r2SCAN meta-GGA gives Ba6MgZn5 intermetallic in #65 an unscreened intraband plasma energy of 3.91 eV, a smallest principal Drude plasma energy ħω_p of 3.72 eV, a lowest plasmon excitation energy of 8.26 eV, a −Re(ε)/Im(ε) at a wavelength of 633 nm of 0.16, an opaque-surface solar absorptance α_sol of 37 % and a visible light transmission (VLT) through a 10 nm film of 33 %.
r2SCAN meta-GGA predicts that HfTiPd intermetallic in #129 has an unscreened intraband plasma energy of 4.28 eV, a smallest principal Drude plasma energy ħω_p of 3.50 eV, a lowest plasmon excitation energy of 13.53 eV, a −Re(ε)/Im(ε) at a wavelength of 633 nm of 0.42, an opaque-surface solar absorptance α_sol of 40 % and a visible light transmission (VLT) through a 10 nm film of 24 %.